Computed values

* CsRbNa2BrCl3 [#8]: HSE06 cell volume V 527.2 Å³, number of formula units Z 2, volume per atom 32.95 Å³
* Pd2Ge [P63/mmc]: PBEsol volume of the conventional unit cell (6 atoms) 88.48 Å³
* intermetallic TiCoCu2 [#69]: SevenNet-l3i5 (machine-learned potential) unit cell volume (Z = 4) 197.3 Å³
* intermetallic Mn2NiBe [#129]: r2SCAN unit cell volume (Z = 2) 92.48 Å³
* barium strontium chloride (BaSrCl4) [#123]: PET-OMAD-S (machine-learned potential) cell volume V 177.4 Å³, number of formula units Z 1, volume per atom 29.56 Å³
* FeAu(CN)3 [#8]: r2SCAN cell volume V 315.7 Å³, number of formula units Z 2, volume per atom 19.73 Å³
* Ga2Sb4N3As3 [#25]: r2SCAN unit cell volume (12 atoms) 243.2 Å³, volume per atom 20.27 Å³
* gold iodide (AuI) [#138]: r2SCAN+rVV10 cell volume V (8 atoms) 255.3 Å³, volume per atom 31.91 Å³
* C11H19NO6 [#2]: r2SCAN+rVV10 volume of the unit cell (74 atoms) 586.8 Å³
* vanadium cadmium carbide (V2CdC) [#164]: r2SCAN conventional cell volume 104.6 Å³, number of formula units Z 2
* ZnSeO3 [#14]: r2SCAN conventional cell volume 285.0 Å³, number of atoms in the cell 20, volume per atom 14.25 Å³
* copper gallium sulfide (CuGaS2) [#31]: PBE volume of the conventional unit cell (8 atoms) 155.4 Å³, volume per atom 19.43 Å³
* Rb3Mo7S14Cl3 [#1]: r2SCAN+rVV10 volume of the unit cell 1190 Å³, number of formula units Z 2, volume per atom 22.03 Å³
* RbMg4P2Bi [#123]: PBEsol unit cell volume 215.5 Å³, number of atoms in the cell 8
* CaPbSn2TeS3 [#12]: PBEsol conventional cell volume 845.3 Å³, number of formula units Z 4
* cubic Na3Sb [#225]: MS2 cell volume 412.6 Å³, number of formula units Z 4